With DFT-r2SCAN, we obtain for titanite-type CaSi2O5 [C2/c] an isochoric heat capacity CV at T = 50 K of 7.2 J/(mol K), an isochoric heat capacity CV at T = 100 K of 33.6 J/(mol K), an isochoric heat capacity CV at T = 200 K of 89.6 J/(mol K), an isochoric heat capacity CV at T = 298 K of 126.4 J/(mol K), an isochoric heat capacity CV at T = 600 K of 173.6 J/(mol K) and an isochoric heat capacity CV at T = 1000 K of 188.8 J/(mol K).
Calculations on tetragonal Al1 Cr1 Ni1 O4 [P4122, no. 91] with r2SCAN+U yield an isochoric heat capacity CV at T = 50 K of 6.3 J/(mol K), an isochoric heat capacity CV at T = 100 K of 32.2 J/(mol K), an isochoric heat capacity CV at T = 200 K of 88.2 J/(mol K), an isochoric heat capacity CV at T = 298 K of 121.8 J/(mol K), an isochoric heat capacity CV at T = 600 K of 158.2 J/(mol K) and an isochoric heat capacity CV at T = 1000 K of 168.0 J/(mol K).
With r2SCAN+rVV10, we obtain for tetragonal Ba4 In2 S5 Te2 [P4/mbm, no. 127] an isochoric heat capacity CV at T = 50 K of 139 J/(mol K), an isochoric heat capacity CV at T = 100 K of 235 J/(mol K), an isochoric heat capacity CV at T = 200 K of 294 J/(mol K), an isochoric heat capacity CV at T = 298 K of 309 J/(mol K), an isochoric heat capacity CV at T = 600 K of 320 J/(mol K) and an isochoric heat capacity CV at T = 1000 K of 322 J/(mol K).
Calculations on NaSmSe2 [R-3m] with r2SCAN+rVV10 yield an isochoric heat capacity CV at T = 50 K of 38.0 J/(mol K), an isochoric heat capacity CV at T = 100 K of 74.4 J/(mol K), an isochoric heat capacity CV at T = 200 K of 92.4 J/(mol K), an isochoric heat capacity CV at T = 298 K of 96.4 J/(mol K), an isochoric heat capacity CV at T = 600 K of 98.8 J/(mol K) and an isochoric heat capacity CV at T = 1000 K of 99.6 J/(mol K).
With DFT-r2SCAN, we obtain for triclinic Cu1 In2 S3 Se1 [P1, no. 1] an isochoric heat capacity CV at T = 50 K of 59.5 J/(mol K), an isochoric heat capacity CV at T = 100 K of 107.1 J/(mol K), an isochoric heat capacity CV at T = 200 K of 149.8 J/(mol K), an isochoric heat capacity CV at T = 298 K of 162.4 J/(mol K), an isochoric heat capacity CV at T = 600 K of 171.5 J/(mol K) and an isochoric heat capacity CV at T = 1000 K of 173.6 J/(mol K).
Calculations on HfRhBi [F-43m] with DFT-r2SCAN yield an isochoric heat capacity CV at T = 50 K of 28.2 J/(mol K), an isochoric heat capacity CV at T = 100 K of 54.9 J/(mol K), an isochoric heat capacity CV at T = 200 K of 69.0 J/(mol K), an isochoric heat capacity CV at T = 298 K of 72.0 J/(mol K), an isochoric heat capacity CV at T = 600 K of 74.1 J/(mol K) and an isochoric heat capacity CV at T = 1000 K of 74.7 J/(mol K).
Calculations on AsP3 [Pm] with r2SCAN+rVV10 yield an isochoric heat capacity CV at T = 50 K of 17.6 J/(mol K), an isochoric heat capacity CV at T = 100 K of 46.8 J/(mol K), an isochoric heat capacity CV at T = 200 K of 78.0 J/(mol K), an isochoric heat capacity CV at T = 298 K of 88.8 J/(mol K), an isochoric heat capacity CV at T = 600 K of 96.8 J/(mol K) and an isochoric heat capacity CV at T = 1000 K of 98.8 J/(mol K).
Calculations on γ-lithium iron(III) oxide (LiFeO2) with r2SCAN+U yield an isochoric heat capacity CV at T = 50 K of 5.6 J/(mol K), an isochoric heat capacity CV at T = 100 K of 24.0 J/(mol K), an isochoric heat capacity CV at T = 200 K of 58.8 J/(mol K), an isochoric heat capacity CV at T = 298 K of 76.4 J/(mol K), an isochoric heat capacity CV at T = 600 K of 92.8 J/(mol K) and an isochoric heat capacity CV at T = 1000 K of 97.2 J/(mol K). As measured, LiFeO2 (phase not stated) has a heat capacity of 82.8 J/(mol K) (298 K).
Calculations on orthorhombic H4 Pd1 Sr2 [Pnma, no. 62] with DFT-r2SCAN yield an isochoric heat capacity CV at T = 50 K of 37.8 J/(mol K), an isochoric heat capacity CV at T = 100 K of 65.1 J/(mol K), an isochoric heat capacity CV at T = 200 K of 96.6 J/(mol K), an isochoric heat capacity CV at T = 298 K of 116.9 J/(mol K), an isochoric heat capacity CV at T = 600 K of 147.7 J/(mol K) and an isochoric heat capacity CV at T = 1000 K of 162.4 J/(mol K).
With DFT-r2SCAN, we obtain for FeCo4Al5 [P4/mmm] an isochoric heat capacity CV at T = 50 K of 17 J/(mol K), an isochoric heat capacity CV at T = 100 K of 86 J/(mol K), an isochoric heat capacity CV at T = 200 K of 179 J/(mol K), an isochoric heat capacity CV at T = 298 K of 213 J/(mol K), an isochoric heat capacity CV at T = 600 K of 240 J/(mol K) and an isochoric heat capacity CV at T = 1000 K of 246 J/(mol K).
With DFT-r2SCAN, we obtain for monoclinic Ag1 In1 O8 S2 [C2/m, no. 12] an isochoric heat capacity CV at T = 50 K of 56 J/(mol K), an isochoric heat capacity CV at T = 100 K of 104 J/(mol K), an isochoric heat capacity CV at T = 200 K of 162 J/(mol K), an isochoric heat capacity CV at T = 298 K of 199 J/(mol K), an isochoric heat capacity CV at T = 600 K of 258 J/(mol K) and an isochoric heat capacity CV at T = 1000 K of 282 J/(mol K).
With r2SCAN+rVV10, we obtain for triclinic As1 Te1 [P-1, no. 2] an isochoric heat capacity CV at T = 50 K of 24.6 J/(mol K), an isochoric heat capacity CV at T = 100 K of 37.6 J/(mol K), an isochoric heat capacity CV at T = 200 K of 46.0 J/(mol K), an isochoric heat capacity CV at T = 298 K of 48.0 J/(mol K), an isochoric heat capacity CV at T = 600 K of 49.4 J/(mol K) and an isochoric heat capacity CV at T = 1000 K of 49.8 J/(mol K).
Calculations on CaSc2Se4 [P2/m] with r2SCAN+rVV10 yield an isochoric heat capacity CV at T = 50 K of 49.0 J/(mol K), an isochoric heat capacity CV at T = 100 K of 112.0 J/(mol K), an isochoric heat capacity CV at T = 200 K of 154.0 J/(mol K), an isochoric heat capacity CV at T = 298 K of 164.5 J/(mol K), an isochoric heat capacity CV at T = 600 K of 172.2 J/(mol K) and an isochoric heat capacity CV at T = 1000 K of 173.6 J/(mol K).
With DFT-r2SCAN, we obtain for cubic Cu1 Li2 Sb1 [F-43m, no. 216] an isochoric heat capacity CV at T = 50 K of 26.8 J/(mol K), an isochoric heat capacity CV at T = 100 K of 54.4 J/(mol K), an isochoric heat capacity CV at T = 200 K of 80.8 J/(mol K), an isochoric heat capacity CV at T = 298 K of 90.0 J/(mol K), an isochoric heat capacity CV at T = 600 K of 97.2 J/(mol K) and an isochoric heat capacity CV at T = 1000 K of 98.8 J/(mol K).
Calculations on KLa2TaO6 [C2/m] with DFT-r2SCAN yield an isochoric heat capacity CV at T = 50 K of 42 J/(mol K), an isochoric heat capacity CV at T = 100 K of 102 J/(mol K), an isochoric heat capacity CV at T = 200 K of 171 J/(mol K), an isochoric heat capacity CV at T = 298 K of 204 J/(mol K), an isochoric heat capacity CV at T = 600 K of 235 J/(mol K) and an isochoric heat capacity CV at T = 1000 K of 244 J/(mol K).
Calculations on C6H4Cl2MnN2 [P21/c] with r2SCAN+rVV10 yield an isochoric heat capacity CV at T = 50 K of 56 J/(mol K), an isochoric heat capacity CV at T = 100 K of 104 J/(mol K), an isochoric heat capacity CV at T = 200 K of 152 J/(mol K), an isochoric heat capacity CV at T = 298 K of 188 J/(mol K), an isochoric heat capacity CV at T = 600 K of 262 J/(mol K) and an isochoric heat capacity CV at T = 1000 K of 310 J/(mol K).
With r2SCAN+rVV10, we obtain for orthorhombic Cs1 Sm1 Te3 Zn1 [Cmcm, no. 63] an isochoric heat capacity CV at T = 50 K of 85.8 J/(mol K), an isochoric heat capacity CV at T = 100 K of 126.0 J/(mol K), an isochoric heat capacity CV at T = 200 K of 142.8 J/(mol K), an isochoric heat capacity CV at T = 298 K of 146.4 J/(mol K), an isochoric heat capacity CV at T = 600 K of 148.8 J/(mol K) and an isochoric heat capacity CV at T = 1000 K of 149.4 J/(mol K).
Calculations on ZnCoAl4O8 [F-43m] with r2SCAN+U yield an isochoric heat capacity CV at T = 50 K of 13 J/(mol K), an isochoric heat capacity CV at T = 100 K of 59 J/(mol K), an isochoric heat capacity CV at T = 200 K of 165 J/(mol K), an isochoric heat capacity CV at T = 298 K of 235 J/(mol K), an isochoric heat capacity CV at T = 600 K of 314 J/(mol K) and an isochoric heat capacity CV at T = 1000 K of 336 J/(mol K).
Calculations on triclinic Ga1 S2 [P-1, no. 2] with r2SCAN+rVV10 yield an isochoric heat capacity CV at T = 50 K of 18.6 J/(mol K), an isochoric heat capacity CV at T = 100 K of 37.2 J/(mol K), an isochoric heat capacity CV at T = 200 K of 58.2 J/(mol K), an isochoric heat capacity CV at T = 298 K of 66.0 J/(mol K), an isochoric heat capacity CV at T = 600 K of 72.3 J/(mol K) and an isochoric heat capacity CV at T = 1000 K of 73.8 J/(mol K).
With DFT-r2SCAN, we obtain for orthorhombic B4 Ti3 [Immm, no. 71] an isochoric heat capacity CV at T = 50 K of 2.8 J/(mol K), an isochoric heat capacity CV at T = 100 K of 24.5 J/(mol K), an isochoric heat capacity CV at T = 200 K of 77.7 J/(mol K), an isochoric heat capacity CV at T = 298 K of 113.4 J/(mol K), an isochoric heat capacity CV at T = 600 K of 154.7 J/(mol K) and an isochoric heat capacity CV at T = 1000 K of 166.6 J/(mol K).
Calculations on monoclinic B6 Ba3 H2 O13 [Pc, no. 7] with DFT-r2SCAN yield an isochoric heat capacity CV at T = 50 K of 67 J/(mol K), an isochoric heat capacity CV at T = 100 K of 139 J/(mol K), an isochoric heat capacity CV at T = 200 K of 247 J/(mol K), an isochoric heat capacity CV at T = 298 K of 331 J/(mol K), an isochoric heat capacity CV at T = 600 K of 475 J/(mol K) and an isochoric heat capacity CV at T = 1000 K of 540 J/(mol K).
Calculations on monoclinic Ag1 O8 Ru1 S2 [C2/m, no. 12] with DFT-r2SCAN yield an isochoric heat capacity CV at T = 50 K of 46 J/(mol K), an isochoric heat capacity CV at T = 100 K of 92 J/(mol K), an isochoric heat capacity CV at T = 200 K of 156 J/(mol K), an isochoric heat capacity CV at T = 298 K of 198 J/(mol K), an isochoric heat capacity CV at T = 600 K of 259 J/(mol K) and an isochoric heat capacity CV at T = 1000 K of 282 J/(mol K).
Calculations on orthorhombic Cs1 S4 Si1 Tb1 [P212121, no. 19] with r2SCAN+rVV10 yield an isochoric heat capacity CV at T = 50 K of 51.8 J/(mol K), an isochoric heat capacity CV at T = 100 K of 95.9 J/(mol K), an isochoric heat capacity CV at T = 200 K of 137.9 J/(mol K), an isochoric heat capacity CV at T = 298 K of 154.0 J/(mol K), an isochoric heat capacity CV at T = 600 K of 168.7 J/(mol K) and an isochoric heat capacity CV at T = 1000 K of 172.2 J/(mol K).
Calculations on TiTa2O6 [P42/mnm] with r2SCAN+U yield an isochoric heat capacity CV at T = 50 K of 25.2 J/(mol K), an isochoric heat capacity CV at T = 100 K of 68.4 J/(mol K), an isochoric heat capacity CV at T = 200 K of 136.8 J/(mol K), an isochoric heat capacity CV at T = 298 K of 172.8 J/(mol K), an isochoric heat capacity CV at T = 600 K of 208.8 J/(mol K) and an isochoric heat capacity CV at T = 1000 K of 218.7 J/(mol K).